Simulation summary

pyrite-type GeN2
functional: DFT-PBEsol
volume of the conventional unit cell (Z = 4): 102.8 Å³

gold silver antimonide (Au5AgSb) (P4/mmm)
functional: DFT-r2SCAN
volume of the conventional unit cell (7 atoms): 137.9 Å³

MoCo3 (Pm-3m)
functional: r2SCAN+rVV10
volume of the conventional unit cell (4 atoms): 44.82 Å³
volume per atom: 11.21 Å³

Pd-Au compound Pd5Au (P4/mmm)
functional: optB88-vdW
volume of the conventional unit cell: 94.20 Å³
number of formula units Z: 1
volume per atom: 15.70 Å³

Sc2SbTe (R-3m)
functional: rSCAN
volume of the conventional unit cell (hexagonal axes, Z = 3): 306.7 Å³

Ni-Al compound Ni3Al4 (C2/m)
functional: EAM (force field)
volume of the conventional unit cell (Z = 2): 194.6 Å³

BiSbSe3 (R3m)
functional: MACE-MPA-0 (machine-learned potential)
remark: doubtful: it relaxed to a cell whose proportions differ from the given one's by over 8%
volume of the conventional unit cell (hexagonal axes): 402.3 Å³
number of atoms in the cell: 15

lanthanum carbide (LaC9) (C2/m)
functional: r2SCAN+rVV10
volume of the conventional unit cell (Z = 8): 879.2 Å³
volume per atom: 10.99 Å³

calcium silver antimonide (CaAgSb) (P63mc)
functional: DFT-PBEsol
volume of the conventional unit cell (6 atoms): 144.2 Å³
volume per atom: 24.04 Å³

calcium vanadium oxide (CaV2O6) (Pbcn)
functional: r2SCAN+U
volume of the conventional unit cell: 405.7 Å³
number of formula units Z: 4

inverse spinel MgGa2O4 (Imma)
functional: DFT-r2SCAN
volume of the conventional unit cell: 283.4 Å³
number of atoms in the cell: 28

monazite-type PrVO4
functional: r2SCAN+U
volume of the conventional unit cell (Z = 4): 327.1 Å³

Ge5SnN8 (Pm)
functional: PET-MAD-S 1.6 (machine-learned potential)
volume of the conventional unit cell: 182.2 Å³
number of formula units Z: 1

aluminum titanium oxide (AlTi15O32) (P-4m2)
functional: r2SCAN+U
volume of the conventional unit cell: 546.2 Å³
number of formula units Z: 1

HfO2 (Pca21)
functional: DFT-HSE06
volume of the conventional unit cell (Z = 4): 133.7 Å³

Ga2Al5P7 (R3m)
functional: DFT-PBEsol
volume of the conventional unit cell (hexagonal axes, 42 atoms): 855.7 Å³

B2 MgSc (Pm-3m)
functional: DFT (LDA)
volume of the conventional unit cell: 43.43 Å³
number of formula units Z: 1

gallium uranium chloride (GaUCl5) (C2/c)
functional: r2SCAN+U
volume of the conventional unit cell: 945.0 Å³
number of atoms in the cell: 28
volume per atom: 33.75 Å³

Li2PtBr6 (P-31m)
functional: HSE06+D3
volume of the conventional unit cell: 238.1 Å³
number of formula units Z: 1

Mn-Co-Pt-Al compound MnCoPtAl (F-43m)
functional: MS0
volume of the conventional unit cell: 209.1 Å³
number of formula units Z: 4

La4P3Se (I4/mmm)
functional: DFT-r2SCAN
volume of the conventional unit cell: 448.0 Å³
number of formula units Z: 2

lithium copper tantalum oxide (Li2CuTaO4) (C2/c)
functional: DFT-r2SCAN
volume of the conventional unit cell: 675.2 Å³
number of atoms in the cell: 64

zinc sulfide (ZnS) (R3m)
functional: DFT-r2SCAN
volume of the conventional unit cell (hexagonal axes, Z = 60): 2348 Å³

BeP2N4 (P21/m)
functional: DFT-r2SCAN
volume of the conventional unit cell (14 atoms): 131.3 Å³